DFT results

Compound & Theory & Interfacial energy [J m⁻²] \\
\hline
Mo8P5 on InAs(001) & r2SCAN & 1.16 \\
Si (110)/HfRu interface & r2SCAN & 0.82 \\
AuCu3 on c-BN(001) & r2SCAN & 5.04 \\
Ga2AsP (110)/Mg interface & r2SCAN & -0.07 \\
3C-SiC (100)/VCoSi interface & r2SCAN & 2.62 \\
AlGaAs2 (001)/Rh2Sn interface & r2SCAN & 0.46 \\
AlGaAs2 (001)/Pt3Si interface & r2SCAN & 0.09 \\
AlN (000-1)/Pd3Sn interface & r2SCAN & 2.12 \\
GaAs (100)/NiB interface & r2SCAN & 0.77 \\
VB2 on 3C-SiC(110) & r2SCAN & 2.65 \\
AlGaN2 (10-10)/Ag3Sn interface & r2SCAN & 1.69 \\
RuO2 on GaAs(110) & r2SCAN & -2.04 \\
InGaAs2 (110)/IrO2 interface & r2SCAN & -1.50 \\
diamond (110)/FeB4 interface & r2SCAN & 3.86 \\
Ti3Ga on AlGaSb2(001) & r2SCAN & 0.58 \\
GaP (100)/K interface & r2SCAN & 0.0165 \\
CoSi2 on Si(110), with segregated O & r2SCAN & -0.03 \\
InGaAs2 (001)/CoAl interface & r2SCAN & 1.33 \\
AlGaN2 (0001)/Ti interface & r2SCAN & -3.14 \\
6H-SiC (000-1)/HfGe2 interface & r2SCAN & 1.41 \\
NbIr3 on 4H-SiC(0001) & r2SCAN & 1.28 \\
V3Sn on ZnO(10-10) & r2SCAN & -0.18 \\
AlGaN2 (10-10)/Ta2AlC interface & r2SCAN & -0.09 \\
Tb on CdSe(10-10) & r2SCAN & -3.11 \\